SrYO2Br [I4mm]
functional: HSE06 hybrid DFT
volume of the conventional unit cell: 214.3 Å³
number of atoms in the cell: 10
volume per atom: 21.43 Å³

CuSe2 [Pnnm]
functional: PET-OMat-S (machine-learned potential)
volume of the conventional unit cell: 119.2 Å³
number of formula units Z: 2

Zr4Se [P2/c]
functional: r2SCAN meta-GGA
volume of the conventional unit cell: 236.5 Å³
number of formula units Z: 2

Ag8MnAl7Te16 [I-4]
functional: HSEsol
volume of the conventional unit cell (64 atoms): 1911 Å³

AlB2-type HfB2
functional: rev-vdW-DF2
volume of the conventional unit cell: 29.59 Å³
number of atoms in the cell: 3

Al7PSb6 [I-4m2]
functional: PET-OMat-S (machine-learned potential)
volume of the conventional unit cell: 803.4 Å³
number of formula units Z: 2
volume per atom: 28.69 Å³

Ba5Y3Zn3TaO15 [P6_3mc]
functional: r2SCAN meta-GGA
volume of the conventional unit cell: 805.1 Å³
number of formula units Z: 2

IrNiCuAl3 [P4mm]
functional: SevenNet-0 (machine-learned potential)
remark: doubtful: it relaxed to a cell whose proportions differ from the given one's by over 8%
volume of the conventional unit cell: 79.20 Å³
number of formula units Z: 1
volume per atom: 13.20 Å³

ScGa3O6 [Cm]
functional: r2SCAN meta-GGA
volume of the conventional unit cell (20 atoms): 222.8 Å³

CaHfPb2O6 [P4mm]
functional: MACE-MPA-0 (machine-learned potential)
volume of the conventional unit cell: 150.4 Å³
number of atoms in the cell: 10

YTiPt [P4/nmm]
functional: HSE06 hybrid DFT
volume of the conventional unit cell (Z = 2): 128.9 Å³

KTcBr6 [R-3]
functional: DFT (PBEsol)
volume of the conventional unit cell (hexagonal axes): 733.7 Å³
number of atoms in the cell: 24
volume per atom: 30.57 Å³

BaCaZr2O6 [Amm2]
functional: SevenNet-l3i5 (machine-learned potential)
volume of the conventional unit cell: 301.1 Å³
number of formula units Z: 2

TiIr2O7 [P2/m]
functional: r²SCAN+rVV10
volume of the conventional unit cell: 891.2 Å³
number of atoms in the cell: 80
volume per atom: 11.14 Å³

MnZnGe2As4 [P2221]
functional: r2SCAN meta-GGA
volume of the conventional unit cell: 368.3 Å³
number of atoms in the cell: 16

Rb2K2LiAgAs2 [P-1]
functional: r2SCAN meta-GGA
volume of the conventional unit cell: 251.2 Å³
number of formula units Z: 1
volume per atom: 31.40 Å³